First-principles data

r2SCAN+rVV10 predicts that amorphous Hf74Ti26 oxide (remark: a learned potential made the glass) has a Cahill-Pohl minimum thermal conductivity at 300 K of 0.96 W/(m K), a Cahill–Pohl κ$_{min}$(T → ∞) of 1.1 W/(m K), a longitudinal acoustic (LA) sound velocity v$_{LA}$ of 4.96 km s⁻¹ and a transverse elastic wave velocity of 2.56 km s⁻¹.